Computed values

Calculations on a (1 1 0)-oriented surface of Cu₃TaTe₄ (copper tantalum telluride) (P4̄3m) (a half layer of Cu₂Te₂ termination above CuTaTe₂) with r2SCAN+rVV10 yield an outward relaxation of surface Cu atoms relative to the slab center of -0.37 angstrom and an outward relaxation of surface Te atoms relative to the slab center of 0.02 angstrom. Calculations on a (101̄0)-oriented surface of SnZnSm (P6₃/mmc) (a half layer of Sm termination above ZnSn) with DFT-r2SCAN yield an outward relaxation of surface Sm atoms relative to the slab center of -0.32 angstrom. With DFT-r2SCAN, we obtain for a (1 0 0)-oriented surface of Sn₂MoNb₅ (P4̄m2) (a half layer of NbMoSn termination above Nb) an outward relaxation of surface Nb atoms relative to the slab center of -0.31 angstrom, an outward relaxation of surface Mo atoms relative to the slab center of -0.35 angstrom and an outward relaxation of surface Sn atoms relative to the slab center of 0.04 angstrom. With DFT-r2SCAN, we obtain for a (1 0 1)-oriented surface of MnP-type tungsten phosphide (Pnma) (P termination above P and W) an outward relaxation of surface P atoms relative to the slab center of -0.05 angstrom. With r2SCAN+rVV10, we obtain for a (1 3 0)-oriented surface of MgSrBaSbP (Cmc2₁) (Sr termination above Mg) an outward relaxation of surface Sr atoms relative to the slab center of -0.07 angstrom. With DFT-r2SCAN, we obtain for a (1 0 0)-oriented surface of CdHgO₂ (C2/m) (O termination above HgCd) an outward relaxation of surface O atoms relative to the slab center of -0.07 angstrom. With DFT-r2SCAN, we obtain for a (1 0 0)-oriented surface of MgLaGe (P4/nmm) (MgLaGe termination above MgLaGe) an outward relaxation of surface La atoms relative to the slab center of -0.04 angstrom, an outward relaxation of surface Mg atoms relative to the slab center of 0.21 angstrom and an outward relaxation of surface Ge atoms relative to the slab center of -0.14 angstrom. Calculations on a (1 0 1̄)-oriented surface of M'-lutetium tantalate (P2/c) (O termination above LuTaO₂) with DFT-r2SCAN yield an outward relaxation of surface O atoms relative to the slab center of 0.23 angstrom. With r2SCAN+rVV10, we obtain for a (0 0 1)-oriented surface of Nb₂SiTe₄ (P2₁/c) (2 Te termination above Nb₂Si) an outward relaxation of surface Te atoms relative to the slab center of 0.00 angstrom. Calculations on the (101) surface of C3H4KN3OS3 (P-1) (ending in KH over 2 O, S, H and KC6H6N5S2) with r2SCAN+rVV10 yield an outward relaxation of surface H atoms relative to the slab center of -0.20 angstrom and an outward relaxation of surface K atoms relative to the slab center of -0.23 angstrom. With r2SCAN+rVV10, we obtain for a (1 0 1)-oriented surface of Bi₂Sc₂Ba₂S (I4/mmm) (a half layer of ScS termination above Ba) an outward relaxation of surface Sc atoms relative to the slab center of -0.41 angstrom and an outward relaxation of surface S atoms relative to the slab center of 0.17 angstrom. Calculations on a (1 0 0)-oriented surface of CrF₅ (chromium pentafluoride) (Pbcm) (F termination above 2 F) with r2SCAN+U+rVV10 yield an outward relaxation of surface F atoms relative to the slab center of 0.04 angstrom. Calculations on a (1 0 0)-oriented surface of Co₃Hf₂Si₄ (Pbcn) (a half layer of Co termination above Si) with DFT-r2SCAN yield an outward relaxation of surface Co atoms relative to the slab center of -0.23 angstrom. Calculations on a (1 1 0)-oriented surface of BaP₁₀ (Cmc2₁) (P termination above P and P) with DFT-r2SCAN yield an outward relaxation of surface P atoms relative to the slab center of -0.09 angstrom. Calculations on a (1 0 0)-oriented surface of CuNdSrS₃ (Pnma) (S termination above Nd and S) with DFT-r2SCAN yield an outward relaxation of surface S atoms relative to the slab center of -0.25 angstrom. With r2SCAN+rVV10, we obtain for a (101̄1)-oriented surface of erniggliite (SnTl₂As₂S₆) (S termination above Tl) an outward relaxation of surface S atoms relative to the slab center of 0.04 angstrom. With r2SCAN+rVV10, we obtain for the (1-10) surface of La(H2PO2)3·H2O (P-1) (ending in H over H2O, PO, 2 H, O, PO, H, LaP and 2 O) an outward relaxation of surface H atoms relative to the slab center of 0.10 angstrom. With DFT-r2SCAN, we obtain for a (0 0 1)-oriented surface of BaCuPO₄F (P2₁2₁2₁) (BaO termination above O) an outward relaxation of surface Ba atoms relative to the slab center of -0.14 angstrom and an outward relaxation of surface O atoms relative to the slab center of -0.07 angstrom. With r2SCAN+rVV10, we obtain for a (1 1 0)-oriented surface of BiSr₄PO (I4mm) (a half layer of Sr termination above Sr₂BiPO) an outward relaxation of surface Sr atoms relative to the slab center of -0.28 angstrom. Calculations on a (101̄0)-oriented surface of Sn₂Ti₆N (P3̄m1) (TiSn termination above 2 Ti) with DFT-r2SCAN yield an outward relaxation of surface Ti atoms relative to the slab center of -0.02 angstrom and an outward relaxation of surface Sn atoms relative to the slab center of 0.07 angstrom. Calculations on the (11-20) surface of NiRh3Ga2 (P-3m1) (ending in NiRh3Ga2 over NiRh3Ga2) with DFT-r2SCAN yield an outward relaxation of surface Rh atoms relative to the slab center of -0.09 angstrom, an outward relaxation of surface Ga atoms relative to the slab center of 0.08 angstrom and an outward relaxation of surface Ni atoms relative to the slab center of -0.01 angstrom. Calculations on a (0 0 1)-oriented surface of Ru₂HfY (P4/mmm) (a half layer of Y termination above Ru) with DFT-r2SCAN yield an outward relaxation of surface Y atoms relative to the slab center of -0.26 angstrom. With DFT-r2SCAN, we obtain for a (1 1 0)-oriented surface of TiSi₂O₆ (C2/c) (O termination above TiO) an outward relaxation of surface O atoms relative to the slab center of 0.11 angstrom. With DFT-r2SCAN, we obtain for a (1 1 0)-oriented surface of V₂Te₂O₉ (Fdd2) (O termination above O, O, Te, VO, TeO, VO₃ and 2 O) an outward relaxation of surface O atoms relative to the slab center of 0.09 angstrom.